Formula; Symmetry; Case; Theory; Remark; Result
cubic C; Fd-3m; Cu_C; DD-RSH-CAM; -; "trap level E_t − E_v (+2/+1) 0.20 eV; trap depth E_c − E_t (+2/+1) 5.37 eV; trap level E_t − E_v (0/-1) 2.45 eV; trap depth E_c − E_t (0/-1) 3.12 eV; trap level E_t − E_v (-1/-2) 4.19 eV"
monoclinic BaGa2Ge2O8; P21/c; Mg_Ga, site 4e at 0.43 0.08 0.73; r2SCAN with HSE06 band edges; further charges may be stable; "trap level E_t − E_v (0/-1) 2.06 eV; trap depth E_c − E_t (0/-1) 3.26 eV"
trigonal Mg2TeSe; P3m1; V_Mg, site 1a at 0 0 0; r2SCAN+rVV10 with HSE06 band edges; -; "trap level E_t − E_v (-1/-2) 1.40 eV; trap depth E_c − E_t (-1/-2) 1.26 eV"
monoclinic Hf3N4; C2/m; V_N, site 4i at 0.15 0 0.34; r2SCAN with HSE06 band edges; further charges may be stable; "trap level E_t − E_v (+3/+2) 1.23 eV; trap depth E_c − E_t (+3/+2) 0.66 eV"
rhombohedral RbSmO2; R-3m; Cl_O; HSE; "further charges may be stable; 4f levels left out"; "trap level E_t − E_v (+1/0) 4.90 eV; trap depth E_c − E_t (+1/0) 0.03 eV"
GaN; -; nearest-neighbor Sc_Ga–F_i pair; HSE; "Sc_Ga–F_i(+1) can rearrange into a lower defect; Sc_Ga–F_i can rearrange into a lower defect; the host may rearrange around Sc_Ga–F_i(+1)"; "trap level E_t − E_v (+1/-1) 0.59 eV; trap depth E_c − E_t (+1/-1) 2.61 eV"
CdGeN2; Pna21; Cd on Ge's site; r2SCAN with HSE06 band edges; further charges may be stable; "trap level E_t − E_v (-1/-2) 1.80 eV; trap depth E_c − E_t (-1/-2) 0.47 eV"
antifluorite K2PtCl6; Fm-3m; interstitial Cl; r2SCAN+rVV10 with HSE06 band edges; further charges may be stable; "trap level E_t − E_v (+1/-1) 1.83 eV; trap depth E_c − E_t (+1/-1) 1.24 eV"
tetragonal Ag2BeSiS4; I-4; N_S; DD-RSH-CAM; further charges may be stable; "trap level E_t − E_v (0/-1) 0.76 eV; trap depth E_c − E_t (0/-1) 3.17 eV"
La2Ti2SiO9; C2/m; Si vacancy; r2SCAN with HSE06 band edges; -; "trap level E_t − E_v (+3/+2) 0.94 eV; trap depth E_c − E_t (+3/+2) 3.31 eV; trap level E_t − E_v (+2/+1) 1.38 eV; trap depth E_c − E_t (+2/+1) 2.88 eV"
alpha-Al2O3; R-3c; nearest-neighbor Ge_Al–H_i pair; PBE0; -; "trap level E_t − E_v (+2/0) 4.96 eV; trap level E_t − E_v (0/-1) 6.19 eV; trap level E_t − E_v (-1/-2) 6.40 eV"
triclinic Ge8Se7S; P-1; F_Se, site 2i at 0.03 0.52 0.15; HSE; -; "trap level E_t − E_v (+1/-1) 0.92 eV; trap depth E_c − E_t (+1/-1) 0.50 eV"
α-quartz GeO2; -; Al_Ge; r2SCAN with HSE06 band edges; -; "trap level E_t − E_v (0/-1) 2.25 eV; trap depth E_c − E_t (0/-1) 3.21 eV"
monoclinic CaBi2O4; C2/m; Cl_O, site 4i at 0.37 0 0.04; r2SCAN with HSE06 band edges; further charges may be stable; trap level E_t − E_v (+1/0) 2.62 eV
orthorhombic Mg5Se4S; Immm; Br_Se, site 4j at 0.5 0 0.3; r2SCAN with HSE06 band edges; -; "trap level E_t − E_v (+1/0) 2.68 eV; trap depth E_c − E_t (+1/0) 0.01 eV"
monoclinic As2Se3; -; V_Se, site 4e at 0.13 0.62 0.6; HSE; further charges may be stable; "trap level E_t − E_v (+2/0) 0.34 eV; trap depth E_c − E_t (+2/0) 1.74 eV; trap level E_t − E_v (0/-1) 1.86 eV; trap depth E_c − E_t (0/-1) 0.21 eV"
spinel MgSc2Se4; -; Se_i; HSE; further charges may be stable; "trap level E_t − E_v (+2/0) 0.21 eV; trap depth E_c − E_t (+2/0) 1.82 eV"
cubic Mg2GeO4; Fd-3m; O_i; HSE; further charges may be stable; "trap level E_t − E_v (+1/0) 1.08 eV; trap depth E_c − E_t (+1/0) 4.14 eV; trap level E_t − E_v (0/-2) 4.32 eV; trap depth E_c − E_t (0/-2) 0.90 eV"
hexagonal beta-CuSCN; -; O_N; HSE; -; "trap level E_t − E_v (+1/0) 0.76 eV; trap depth E_c − E_t (+1/0) 2.44 eV; trap level E_t − E_v (0/-1) 1.65 eV; trap depth E_c − E_t (0/-1) 1.54 eV"
β-Ge3N4; P63/m; Ga on Ge's site; HSE; -; "trap level E_t − E_v (0/-1) 0.84 eV; trap depth E_c − E_t (0/-1) 2.86 eV"
zircon-type HfSiO4; -; nearest-neighbor Ti_Hf–H_i pair; PBE0; -; "trap level E_t − E_v (+1/0) 3.71 eV; trap level E_t − E_v (0/-2) 5.64 eV; trap level E_t − E_v (-2/-3) 6.94 eV"
orthorhombic Ca2PdO4; Pbam; Li_Ca; HSE; further charges may be stable; "trap level E_t − E_v (0/-1) 0.43 eV; trap depth E_c − E_t (0/-1) 2.01 eV"
Cu2B2SeS3; C2; F on Se's site; r2SCAN with HSE06 band edges; -; "trap level E_t − E_v (-2/-3) 2.51 eV; trap depth E_c − E_t (-2/-3) 0.06 eV"
tetragonal Ag2CdO4; I41/a; O_i; DD-RSH-CAM; -; "trap level E_t − E_v (+1/0) 1.28 eV; trap depth E_c − E_t (+1/0) 1.29 eV"
calcium titanate-type MgAl2O4; -; Al_Mg; HSE; -; "trap level E_t − E_v (+1/-1) 6.12 eV; trap depth E_c − E_t (+1/-1) 1.00 eV"
Mg2SiO4; P-3m1; Si on Mg's site, site 3f at 0.5 0 0.5; DD-RSH-CAM; further charges may be stable; "trap level E_t − E_v (+2/0) 7.10 eV; trap depth E_c − E_t (+2/0) 2.01 eV"
amorphous aluminum-nitrogen (50 at.% Al and 50 at.% N); -; Ni_Al, mean over sites; r²SCAN; "the same calculation in HSE06 failed its lab check in oxides; a learned potential made the glass"; "trap level E_t − E_v (+1/0) 0.07 eV; trap level E_t − E_v (0/-1) 0.80 eV; trap level E_t − E_v (-1/-2) 2.46 eV; trap level E_t − E_v (+1/-1) 0.43 eV"
Ba8In8O19; Cm; O vacancy, site 4b at 0.22 0.11 0.26; r2SCAN with HSE06 band edges; "further charges may be stable; Its formation energy is below zero at every Fermi level, so either the crystal takes up this defect in bulk, or a competing phase that would limit it isn't listed"; "trap level E_t − E_v (+2/+1) 0.30 eV; trap depth E_c − E_t (+2/+1) 2.21 eV; trap level E_t − E_v (+1/0) 0.91 eV; trap depth E_c − E_t (+1/0) 1.60 eV; trap level E_t − E_v (0/-2) 2.31 eV; trap depth E_c − E_t (0/-2) 0.20 eV"
orthorhombic HgPbP14; Pnma; S_P, site 8d at 0.14 0.05 0.14; r2SCAN with HSE06 band edges; further charges may be stable; "trap level E_t − E_v (+1/-1) 1.52 eV; trap depth E_c − E_t (+1/-1) 0.52 eV"
rhombohedral ScI3; R-3; V_I; DD-RSH-CAM; -; "trap level E_t − E_v (+1/0) 3.08 eV; trap depth E_c − E_t (+1/0) 0.89 eV; trap level E_t − E_v (0/-1) 3.27 eV; trap depth E_c − E_t (0/-1) 0.71 eV"
monoclinic BaSrMgSi2O7; P21; N_O, site 2a at 0.35 0.33 0.74; HSE; -; "trap level E_t − E_v (+1/0) 0.85 eV; trap depth E_c − E_t (+1/0) 5.45 eV; trap level E_t − E_v (0/-1) 2.48 eV; trap depth E_c − E_t (0/-1) 3.82 eV"
Ba2GeS4; Pnma; S vacancy, site 4c at 0.19 0.25 0.41; r2SCAN+rVV10 with HSE06 band edges; "further charges may be stable; The perfect crystal gains by a distortion that a defect or a carrier set off in another calculation, so it is probably unstable at 0 K, and these numbers are for the undistorted form; From another starting structure this defect rearranged the whole cell, so a lower form exists, its energies are upper limits, and its levels may be wrong"; "trap level E_t − E_v (+2/+1) 1.18 eV; trap depth E_c − E_t (+2/+1) 2.19 eV; trap level E_t − E_v (+1/0) 1.26 eV; trap depth E_c − E_t (+1/0) 2.11 eV"